First-principles data

r²SCAN+U+rVV10 gives LiVI4 (P-1, No. 2) an electron mass within layers of 4.1 m_e, an electron density of states mass of 3.5 m_e, an effective density of conduction states at 300 K of 1.6e+20 per cm³, a distance to the next conduction band of its spin of 0.89 eV, a distance to the conduction bottom of the other spin of 1.39 eV and a hole mass of 1.3 m_e. r²SCAN+rVV10 gives AlS (C2/m) an electron mass within layers of 0.92 m_e, an electron density of states mass of 2.1 m_e, an effective density of conduction states at 300 K of 7.4e+19 per cm³, a distance to the next conduction band of 0.21 eV, a hole mass of 1.3 m_e and a hole mass within layers of 1.9 m_e. r²SCAN+rVV10 gives KLiPbO2 (C2/m, No. 12) an electron mass within layers of 0.76 m_e, an electron density of states mass of 1.1 m_e, an effective density of conduction states at 300 K of 2.9e+19 per cm³, a distance to the next conduction band of 0.86 eV, a hole mass of 2.5 m_e and a hole mass within layers of 4.1 m_e. r²SCAN+rVV10 gives CeBiBr6 (C2/m, No. 12) an electron mass within layers of 6.7 m_e, an electron density of states mass of 10 m_e, an effective density of conduction states at 300 K of 8.1e+20 per cm³, a distance to the next conduction band of its spin of 0.02 eV, a hole density of states mass of 26 m_e and an effective density of valence states at 300 K of 3.2e+21 per cm³.